Within r²SCAN+rVV10, delafossite AgScO2 is found to have a unit-cell volume (hexagonal axes, 12 atoms) of 163.7 Å³ and a volume per atom of 13.64 Å³.
the Mo-Ni-Al compound MoNi2Al [P4/mmm] was studied in SCAN+rVV10, where its unit-cell volume equals 48.27 Å³ and its number of atoms in the cell equals 4.
wurtzite cadmium sulphide was studied in DFT-LDA, where its unit-cell volume (Z = 2) equals 97.72 Å³.
Within PET-OMAD-S (machine-learned potential), 2H-silver indium oxide is found to have a unit-cell volume of 117.4 Å³ and a number of atoms in the cell of 8.
Within r2SCAN meta-GGA, the Ca-In-Ga compound CaInGa4 [P6/mmm] is found to have a unit-cell volume of 123.4 Å³, a number of atoms in the cell of 6 and a volume per atom of 20.56 Å³.
Within r²SCAN+D3(BJ)-ATM, C10H10Cl4N2Zn [P21/c] is found to have a unit-cell volume (Z = 4) of 1328 Å³ and a volume per atom of 12.30 Å³.
Within r2SCAN meta-GGA, La2CF [R-3m] is found to have a unit-cell volume (hexagonal axes) of 235.2 Å³ and a number of atoms in the cell of 12.
Within SG4, the Re-Os compound Re7Os [P-6m2] is found to have a unit-cell volume (Z = 1) of 115.7 Å³.
Within DFT (PBEsol), the Ag-Cu-Al compound AgCuAl2 [P4/mmm] is found to have a unit-cell volume (4 atoms) of 58.71 Å³.
Within MACE-MPA-0 (machine-learned potential), Ti6BP2 [P-62m] is found to have a unit-cell volume (9 atoms) of 124.8 Å³ and a volume per atom of 13.87 Å³.
W16O47(O2) [P1] was studied in r2SCAN meta-GGA, where its unit-cell volume equals 858.0 Å³ and its number of formula units Z equals 1.
cubic cesium tin bromide [Pm-3m] was studied in DFT-LDA, where its unit-cell volume (Z = 1) equals 182.5 Å³.
Within r²SCAN+rVV10, Ta17Se3S4 [C2/m] is found to have a unit-cell volume (96 atoms) of 1698 Å³.
Within EAM (force field), the Mg-Pt-Cu compound MgPtCu4 [F-43m] is found to have a unit-cell volume of 327.7 Å³ and a number of formula units Z of 4.
anatase hafnia was studied in DFT (PBE), where its unit-cell volume equals 170.4 Å³ and its number of atoms in the cell equals 12.
ordered Zn0.5Cd0.5Se [R3m] was studied in Stillinger-Weber (force field), where its unit-cell volume (hexagonal axes, 12 atoms) equals 300.9 Å³.
4H-SiC [P63mc] was studied in MACE-MPA-0 (machine-learned potential), where its unit-cell volume equals 84.64 Å³, its number of formula units Z equals 4 and its volume per atom equals 10.58 Å³.
Within DFT (PBEsol), Sc2TaVAl2As2 [Pm] is found to have a unit-cell volume (Z = 1) of 133.3 Å³.
Within r2SCAN meta-GGA, Sr8Ti7GeO24 [Pm-3m] is found to have a unit-cell volume of 472.4 Å³ and a number of atoms in the cell of 40.
BaCaTiNbO6 [P4mm] was studied in DFT (PBE), where its unit-cell volume (10 atoms) equals 130.2 Å³.
the Ag-In compound AgIn [Pm-3m] was studied in r2SCAN meta-GGA, where its unit-cell volume equals 41.44 Å³ and its number of formula units Z equals 1.
Within BLYP+D3(BJ), Sr6SnGeO2 [Imm2] is found to have a unit-cell volume of 517.6 Å³ and a number of atoms in the cell of 20.
Within r2SCAN meta-GGA, the Ca-Ni-Pd compound Ca2NiPd [Immm] is found to have a unit-cell volume of 165.0 Å³ and a number of atoms in the cell of 8.
Within r2SCAN meta-GGA, the Pd-Ag-Hg compound Pd6Ag7Hg [C2] is found to have a unit-cell volume (28 atoms) of 460.4 Å³ and a volume per atom of 16.44 Å³.